First-principles data

crystal  space group  case  functional  result
monoclinic PbBiO(AsO4)  C2/m  (1 1 -1)-oriented surface, Pb termination above O, from the bulk band edges  HSE06  E_vac − E_VBM 5.63 eV
hexagonal K3Li2Ba3Al4O2(BO3)6F  P-62c  -  r²SCAN  avg. Bader vol. (K) 20.8 Å3; avg. Bader vol. (Li) 2.9 Å3; avg. Bader vol. (Ba) 24.7 Å3; avg. Bader vol. (Al) 3.5 Å3; avg. Bader vol. (B) 1.7 Å3; avg. Bader vol. (O) 18.0 Å3